ReCsF$_6$ [#148] by r²SCAN → F$_{vib}$ including zero-point energy at 50 K 45 meV per atom, F$_{vib}$ including zero-point energy at 100 K 39 meV per atom, F$_{vib}$ including zero-point energy at 200 K 18 meV per atom, F$_{vib}$ including zero-point energy at 298 K -13 meV per atom, F$_{vib}$ including zero-point energy at 600 K -147 meV per atom, F$_{vib}$ including zero-point energy at 1000 K -382 meV per atom
CuNiAuO4 [Imma] by r2SCAN+U → F$_{vib}$ including zero-point energy at 50 K 57 meV per atom, F$_{vib}$ including zero-point energy at 100 K 56 meV per atom, F$_{vib}$ including zero-point energy at 200 K 46 meV per atom, F$_{vib}$ including zero-point energy at 298 K 27 meV per atom, F$_{vib}$ including zero-point energy at 600 K -66 meV per atom, F$_{vib}$ including zero-point energy at 1000 K -247 meV per atom
monoclinic CrKF$_3$ by r2SCAN+U → F$_{vib}$ including zero-point energy at 50 K 40 meV per atom, F$_{vib}$ including zero-point energy at 100 K 36 meV per atom, F$_{vib}$ including zero-point energy at 200 K 19 meV per atom, F$_{vib}$ including zero-point energy at 298 K -7 meV per atom, F$_{vib}$ including zero-point energy at 600 K -131 meV per atom, F$_{vib}$ including zero-point energy at 1000 K -352 meV per atom
CuY$_2$RbS$_4$ [#63] by r²SCAN → F$_{vib}$ including zero-point energy at 50 K 33 meV per atom, F$_{vib}$ including zero-point energy at 100 K 29 meV per atom, F$_{vib}$ including zero-point energy at 200 K 10 meV per atom, F$_{vib}$ including zero-point energy at 298 K -19 meV per atom, F$_{vib}$ including zero-point energy at 600 K -150 meV per atom, F$_{vib}$ including zero-point energy at 1000 K -384 meV per atom
Cu$_2$Ca$_3$O$_4$Cl$_2$ [#139] by r²SCAN → F$_{vib}$ including zero-point energy at 50 K 48 meV per atom, F$_{vib}$ including zero-point energy at 100 K 46 meV per atom, F$_{vib}$ including zero-point energy at 200 K 34 meV per atom, F$_{vib}$ including zero-point energy at 298 K 13 meV per atom, F$_{vib}$ including zero-point energy at 600 K -92 meV per atom, F$_{vib}$ including zero-point energy at 1000 K -289 meV per atom
MgHgS2 [Cm] by r²SCAN → F$_{vib}$ including zero-point energy at 50 K 35 meV per atom, F$_{vib}$ including zero-point energy at 100 K 29 meV per atom, F$_{vib}$ including zero-point energy at 200 K 8 meV per atom, F$_{vib}$ including zero-point energy at 298 K -23 meV per atom, F$_{vib}$ including zero-point energy at 600 K -161 meV per atom, F$_{vib}$ including zero-point energy at 1000 K -402 meV per atom
Cs$_2$SeCl$_6$ [#225] by r2SCAN+rVV10 → F$_{vib}$ including zero-point energy at 50 K 24 meV per atom, F$_{vib}$ including zero-point energy at 100 K 17 meV per atom, F$_{vib}$ including zero-point energy at 200 K -9 meV per atom, F$_{vib}$ including zero-point energy at 298 K -46 meV per atom, F$_{vib}$ including zero-point energy at 600 K -204 meV per atom, F$_{vib}$ including zero-point energy at 1000 K -472 meV per atom
GaMgON [#29] by r²SCAN → F$_{vib}$ including zero-point energy at 50 K 76 meV per atom, F$_{vib}$ including zero-point energy at 100 K 75 meV per atom, F$_{vib}$ including zero-point energy at 200 K 68 meV per atom, F$_{vib}$ including zero-point energy at 298 K 56 meV per atom, F$_{vib}$ including zero-point energy at 600 K -18 meV per atom, F$_{vib}$ including zero-point energy at 1000 K -169 meV per atom
η-Nb3Fe3N [Fd-3m] by r²SCAN → F$_{vib}$ including zero-point energy at 50 K 46 meV per atom, F$_{vib}$ including zero-point energy at 100 K 44 meV per atom, F$_{vib}$ including zero-point energy at 200 K 32 meV per atom, F$_{vib}$ including zero-point energy at 298 K 10 meV per atom, F$_{vib}$ including zero-point energy at 600 K -98 meV per atom, F$_{vib}$ including zero-point energy at 1000 K -298 meV per atom
VCaP$_4$O$_{12}$ [#15] by r2SCAN+U → F$_{vib}$ including zero-point energy at 50 K 97 meV per atom, F$_{vib}$ including zero-point energy at 100 K 95 meV per atom, F$_{vib}$ including zero-point energy at 200 K 88 meV per atom, F$_{vib}$ including zero-point energy at 298 K 74 meV per atom, F$_{vib}$ including zero-point energy at 600 K 2 meV per atom, F$_{vib}$ including zero-point energy at 1000 K -144 meV per atom
MgBa$_2$P$_2$ [#72] by r2SCAN+rVV10 → F$_{vib}$ including zero-point energy at 50 K 29 meV per atom, F$_{vib}$ including zero-point energy at 100 K 24 meV per atom, F$_{vib}$ including zero-point energy at 200 K 2 meV per atom, F$_{vib}$ including zero-point energy at 298 K -30 meV per atom, F$_{vib}$ including zero-point energy at 600 K -174 meV per atom, F$_{vib}$ including zero-point energy at 1000 K -423 meV per atom
InCuSeS [#24] by r²SCAN → F$_{vib}$ including zero-point energy at 50 K 29 meV per atom, F$_{vib}$ including zero-point energy at 100 K 24 meV per atom, F$_{vib}$ including zero-point energy at 200 K 2 meV per atom, F$_{vib}$ including zero-point energy at 298 K -31 meV per atom, F$_{vib}$ including zero-point energy at 600 K -174 meV per atom, F$_{vib}$ including zero-point energy at 1000 K -423 meV per atom
CrAgP$_2$Se$_6$ [#5] by r2SCAN+rVV10 → F$_{vib}$ including zero-point energy at 50 K 34 meV per atom, F$_{vib}$ including zero-point energy at 100 K 29 meV per atom, F$_{vib}$ including zero-point energy at 298 K -24 meV per atom, F$_{vib}$ including zero-point energy at 600 K -163 meV per atom, F$_{vib}$ including zero-point energy at 1000 K -406 meV per atom
Cr$_2$ZnSrO$_8$ [#148] by r²SCAN → F$_{vib}$ including zero-point energy at 50 K 72 meV per atom, F$_{vib}$ including zero-point energy at 100 K 70 meV per atom, F$_{vib}$ including zero-point energy at 200 K 59 meV per atom, F$_{vib}$ including zero-point energy at 298 K 40 meV per atom, F$_{vib}$ including zero-point energy at 600 K -53 meV per atom, F$_{vib}$ including zero-point energy at 1000 K -230 meV per atom
FeNaCs$_2$F$_6$ [#225] by r2SCAN+U → F$_{vib}$ including zero-point energy at 50 K 39 meV per atom, F$_{vib}$ including zero-point energy at 100 K 35 meV per atom, F$_{vib}$ including zero-point energy at 200 K 18 meV per atom, F$_{vib}$ including zero-point energy at 298 K -9 meV per atom, F$_{vib}$ including zero-point energy at 600 K -133 meV per atom, F$_{vib}$ including zero-point energy at 1000 K -356 meV per atom
zircon-type VDyO$_4$ by r²SCAN → F$_{vib}$ including zero-point energy at 50 K 72 meV per atom, F$_{vib}$ including zero-point energy at 100 K 70 meV per atom, F$_{vib}$ including zero-point energy at 200 K 60 meV per atom, F$_{vib}$ including zero-point energy at 298 K 43 meV per atom, F$_{vib}$ including zero-point energy at 600 K -44 meV per atom, F$_{vib}$ including zero-point energy at 1000 K -215 meV per atom
Ca$_4$TbO$_{10}$B$_3$ [#8] by r²SCAN → F$_{vib}$ including zero-point energy at 50 K 86 meV per atom, F$_{vib}$ including zero-point energy at 100 K 85 meV per atom, F$_{vib}$ including zero-point energy at 200 K 76 meV per atom, F$_{vib}$ including zero-point energy at 298 K 61 meV per atom, F$_{vib}$ including zero-point energy at 600 K -19 meV per atom, F$_{vib}$ including zero-point energy at 1000 K -177 meV per atom
Cs2MnO4 [Pnma] by r2SCAN+U → F$_{vib}$ including zero-point energy at 50 K 54 meV per atom, F$_{vib}$ including zero-point energy at 100 K 48 meV per atom, F$_{vib}$ including zero-point energy at 200 K 27 meV per atom, F$_{vib}$ including zero-point energy at 298 K -3 meV per atom, F$_{vib}$ including zero-point energy at 600 K -133 meV per atom, F$_{vib}$ including zero-point energy at 1000 K -360 meV per atom
ZnGeF$_6$ [#148] by r²SCAN → F$_{vib}$ including zero-point energy at 50 K 58 meV per atom, F$_{vib}$ including zero-point energy at 100 K 56 meV per atom, F$_{vib}$ including zero-point energy at 200 K 46 meV per atom, F$_{vib}$ including zero-point energy at 298 K 27 meV per atom, F$_{vib}$ including zero-point energy at 600 K -68 meV per atom, F$_{vib}$ including zero-point energy at 1000 K -250 meV per atom
Al$_3$Zr$_4$ [#191] by r²SCAN → F$_{vib}$ including zero-point energy at 50 K 37 meV per atom, F$_{vib}$ including zero-point energy at 100 K 35 meV per atom, F$_{vib}$ including zero-point energy at 200 K 21 meV per atom, F$_{vib}$ including zero-point energy at 298 K -4 meV per atom, F$_{vib}$ including zero-point energy at 600 K -121 meV per atom, F$_{vib}$ including zero-point energy at 1000 K -336 meV per atom
WYB$_4$ [#55] by r²SCAN → F$_{vib}$ including zero-point energy at 50 K 88 meV per atom, F$_{vib}$ including zero-point energy at 100 K 87 meV per atom, F$_{vib}$ including zero-point energy at 200 K 81 meV per atom, F$_{vib}$ including zero-point energy at 298 K 70 meV per atom, F$_{vib}$ including zero-point energy at 600 K 3 meV per atom, F$_{vib}$ including zero-point energy at 1000 K -137 meV per atom